DFT results

[Boltzmann equation in the hybrid HSE06, with Ba's mass set to 24] Fe4SrBaO8 (P-31m), temperature: 300, mass of: Ba, mass: 24.0 (remark: without scattering by spins): lattice thermal conductivity along b at 300 K by the Boltzmann equation in HSE06, with one element's mass changed = 1.78 W/(m K), lattice thermal conductivity along c at 300 K by the Boltzmann equation in HSE06, with one element's mass changed = 1.68 W/(m K)